Simulation summary

| crystal | space group | functional | result |
|---|---|---|---|
| C$_8$H$_4$CuN$_2$O$_4$ | Pnma | r²SCAN+rVV10 | hole effective mass along the a axis 2.2 m_e |
| M-dysprosium tantalate | - | r²SCAN | m* of holes at 12° from the normal to (001) 1.2 m_e; hole effective mass at 12° from the a axis 3.0 m_e; b-axis hole effective mass 6.4 m_e |
| MnLaO$_4$ | P2$_1$/c | r²SCAN+U | hole effective mass along the a axis 0.89 m_e; effective hole mass along the ab-plane normal 2.8 m_e; b-axis hole effective mass 4.2 m_e |
| Ba2SrReO6 | R-3 | r²SCAN | m$_h$* (ab plane) 3.0 m_e; effective hole mass along the crystallographic c axis 2.4 m_e |
| Tb$_2$BaO$_4$ | Pnma | r²SCAN | effective hole mass along the crystallographic c axis 2.6 m_e; b-axis hole effective mass 2.8 m_e; hole effective mass along the a axis 5.4 m_e |
| ZrP$_2$S$_6$ | P4$_2$/m | r²SCAN | m$_h$* (ab plane) 1.9 m_e; effective hole mass along the crystallographic c axis 0.49 m_e |
| Cs6AuH3Br2 | C2/m | r²SCAN+rVV10 | b-axis hole effective mass 1.4 m_e; effective hole mass along the crystallographic c axis 1.9 m_e; hole effective mass along a* 13 m_e |
| CoRb$_4$Si$_2$O$_7$ | P$\bar{1}$ | r²SCAN+U | effective mass of holes at an angle of 12° to [011] 2.8 m_e; hole effective mass at 13° from the a* axis 20 m_e |
| Na2TlGaBr4 | P2/m | r²SCAN+rVV10 | effective hole mass along the ab-plane normal 0.39 m_e; hole effective mass along the a axis 1.9 m_e; b-axis hole effective mass 1.9 m_e |
| Sr8AgBi5 | I-4 | r²SCAN+rVV10 | m$_h$* (ab plane) 1.1 m_e; effective hole mass along the crystallographic c axis 1.3 m_e |
| tribarium tungstate | R$\bar{3}$ | r²SCAN | m$_h$* (ab plane) 7.5 m_e; effective hole mass along the crystallographic c axis 11 m_e |
| SiH$_2$SeS | P1 | r²SCAN+rVV10 | hole effective mass along the a axis 0.26 m_e; hole mass m$_h$ at 2° off the b-axis 1.4 m_e |